Computed values

Formula; Theory; Remark; Result
I4/mcm CsN3(112) on C2/c Li3TaO4(001); r²SCAN+rVV10 with HSE06 band edges; -; "hole barrier from CsN3 into Li3TaO4 0.61 eV; electron barrier from Li3TaO4 into CsN3 -0.15 eV"
hexagonal MoTe2(0001) on an anti-Ruddlesden-Popper Ca4P2O(001) substrate; r²SCAN+rVV10 with HSE06 band edges; -; "hole barrier from MoTe2 into Ca4P2O -0.45 eV; electron barrier from Ca4P2O into MoTe2 -1.28 eV"
trigonal ZrS2(0001) on a TiO2(101) (I4_1/amd) substrate; r²SCAN+rVV10 with HSE06 band edges; -; "hole barrier from ZrS2 into TiO2 1.60 eV; electron barrier from TiO2 into ZrS2 -0.317 eV"
cubic CdSe(100) on a tetragonal AlInAs2(001) [zincblende (100)] substrate, coincidence cell 4; hybrid DFT (HSE06); not checked against measurements; "hole barrier from CdSe into AlInAs2 -0.54 eV; electron barrier from AlInAs2 into CdSe -0.57 eV"
rhombohedral YOF(0001) on a fergusonite GdNbO4(22-1) substrate; r²SCAN+rVV10 with HSE06 band edges; 4f levels left out; "hole barrier from YOF into GdNbO4 0.05 eV; electron barrier from GdNbO4 into YOF 1.52 eV"
rhombohedral NaLuS2(0001) on an orthorhombic Ta3N5(001) substrate; r²SCAN+rVV10 with HSE06 band edges; -; "hole barrier from NaLuS2 into Ta3N5 -0.413 eV; electron barrier from Ta3N5 into NaLuS2 0.599 eV"
orthorhombic YF3(010) on an orthorhombic Ag2SiO3(011) substrate; r²SCAN+rVV10 with HSE06 band edges; -; "hole barrier from YF3 into Ag2SiO3 -3.60 eV; electron barrier from Ag2SiO3 into YF3 4.69 eV"
Fm-3m PbSe(110) on Cmcm Ta3N5(001); r²SCAN+rVV10 with HSE06 band edges; -; hole barrier from PbSe into Ta3N5 0.846 eV
tetragonal SrS2(100) on a tetragonal BiOI(001) substrate, coincidence cell 2; r²SCAN+rVV10 with HSE06 band edges; -; "hole barrier from SrS2 into BiOI 2.06 eV; electron barrier from BiOI into SrS2 2.43 eV"
tetragonal Ba2CaWO6(110) on a cubic BaSnO3(100) substrate, coincidence cell 2; r²SCAN+rVV10 with HSE06 band edges; -; "hole barrier from Ba2CaWO6 into BaSnO3 -0.156 eV; electron barrier from BaSnO3 into Ba2CaWO6 1.50 eV"
tetragonal SrTiN2(001) on an orthorhombic SrSnO3(010) substrate; r²SCAN+rVV10 with HSE06 band edges; -; "hole barrier from SrTiN2 into SrSnO3 1.82 eV; electron barrier from SrSnO3 into SrTiN2 0.17 eV"
cubic ZnSe(100) on a chalcopyrite MgGeP2(001) substrate; r²SCAN+rVV10 with dielectric-dependent hybrid r²SCAN band edges; not checked against measurements; "hole barrier from ZnSe into MgGeP2 -0.02 eV; electron barrier from MgGeP2 into ZnSe 0.46 eV"
cubic NaF(100) on a tetragonal Cs2HgO2(001) substrate; r²SCAN+rVV10 with HSE06 band edges; -; "hole barrier from NaF into Cs2HgO2 -3.01 eV; electron barrier from Cs2HgO2 into NaF 2.42 eV"
rock-salt LiI(100) on a hexagonal SrCuAs(10-10) substrate; r²SCAN+rVV10 with HSE06 band edges; -; "hole barrier from LiI into SrCuAs -3.27 eV; electron barrier from SrCuAs into LiI 1.17 eV"
tetragonal ZnSiAs2(100) on a tetragonal InGaP2(001) [zincblende (100)] substrate, coincidence cell 4; r²SCAN+rVV10; not checked against measurements; "hole barrier from ZnSiAs2 into InGaP2 0.24 eV; electron barrier from InGaP2 into ZnSiAs2 0.18 eV"
orthorhombic Cs2Se3(110) on a chalcopyrite CaGeN2(100) substrate; r²SCAN+rVV10 with HSE06 band edges; -; "hole barrier from Cs2Se3 into CaGeN2 0.19 eV; electron barrier from CaGeN2 into Cs2Se3 -2.18 eV"
monoclinic HfS3(001) on a rhombohedral IrF3(10-14) substrate; r²SCAN+rVV10 with HSE06 band edges; -; "hole barrier from HfS3 into IrF3 -0.88 eV; electron barrier from IrF3 into HfS3 -2.17 eV"
orthorhombic Ba2ZnSb2(011) on a tetragonal Ca3BN3(100) substrate, coincidence cell 2; r²SCAN+rVV10 with HSE06 band edges; -; "hole barrier from Ba2ZnSb2 into Ca3BN3 0.431 eV; electron barrier from Ca3BN3 into Ba2ZnSb2 -0.245 eV"
cubic ScPdSb(110) on a tetragonal CuInS2(110) substrate; r²SCAN+rVV10 with HSE06 band edges; -; "hole barrier from ScPdSb into CuInS2 1.20 eV; electron barrier from CuInS2 into ScPdSb 0.408 eV"
orthorhombic SrGd2O4(001) on a cubic CaO(100) substrate; r²SCAN+rVV10 with HSE06 band edges; 4f levels left out; "hole barrier from SrGd2O4 into CaO -0.101 eV; electron barrier from CaO into SrGd2O4 -0.326 eV"
P-4m2 InGaSb2(100) [zincblende (110)] on Fm-3m Rb2O(100); r²SCAN+rVV10 with HSE06 band edges; -; "hole barrier from InGaSb2 into Rb2O 0.21 eV; electron barrier from Rb2O into InGaSb2 -2.42 eV"
I41/a SrZnF4(001) on Fdd2 TiP2S6(100); r²SCAN+rVV10 with HSE06 band edges; -; "hole barrier from SrZnF4 into TiP2S6 -2.69 eV; electron barrier from TiP2S6 into SrZnF4 2.64 eV"
fluorite CaF2(110) on a cubic HfPdSn(110) substrate; r²SCAN+rVV10 with HSE06 band edges; -; "hole barrier from CaF2 into HfPdSn -6.73 eV; electron barrier from HfPdSn into CaF2 2.19 eV"
Pbcm PbO(100) on P-1 HfZrO4(110) [baddeleyite (110)]; r²SCAN+rVV10 with HSE06 band edges; -; "hole barrier from PbO into HfZrO4 0.631 eV; electron barrier from HfZrO4 into PbO -1.84 eV"
perovskite CaSnO3(010) on a cubic GaAs(100) substrate, coincidence cell 2; r²SCAN+rVV10 with HSE06 band edges; -; "hole barrier from CaSnO3 into GaAs -2.72 eV; electron barrier from GaAs into CaSnO3 0.182 eV"
P3121 Se(10-10) on Fm-3m NaF(100); r²SCAN+rVV10 with HSE06 band edges; -; "hole barrier from Se into NaF 3.28 eV; electron barrier from NaF into Se -3.98 eV"
tetragonal WO3(001) on a tetragonal BaO2(001) substrate; r²SCAN+rVV10 with HSE06 band edges; -; "hole barrier from WO3 into BaO2 -1.28 eV; electron barrier from BaO2 into WO3 -3.47 eV"
cubic Li2S(110) on a tetragonal ZnGeAs2(110) substrate; r²SCAN+rVV10 with HSE06 band edges; -; "hole barrier from Li2S into ZnGeAs2 -2.34 eV; electron barrier from ZnGeAs2 into Li2S 0.960 eV"
cubic Ge(110) on a tetragonal AlGaAs2(112) [zincblende (110)] substrate, coincidence cell 2; hybrid DFT (HSE06); not checked against measurements; "hole barrier from Ge into AlGaAs2 0.87 eV; electron barrier from AlGaAs2 into Ge -0.18 eV"
Cmce BaB2Se6(001) on F-43m DyNiSb(110); r²SCAN+rVV10 with HSE06 band edges; 4f levels left out; "hole barrier from BaB2Se6 into DyNiSb -1.21 eV; electron barrier from DyNiSb into BaB2Se6 0.952 eV"
hexagonal InN(11-20) on a tetragonal BaTiO3(110) substrate; r²SCAN+rVV10; this method missed its lab check; "hole barrier from InN into BaTiO3 1.32 eV; electron barrier from BaTiO3 into InN -0.83 eV"
tetragonal HgCdTe2(100) [zincblende (110)] on a cubic ZnAl2O4(110) substrate; r²SCAN+rVV10 with HSE06 band edges; -; "hole barrier from HgCdTe2 into ZnAl2O4 2.70 eV; electron barrier from ZnAl2O4 into HgCdTe2 -2.91 eV"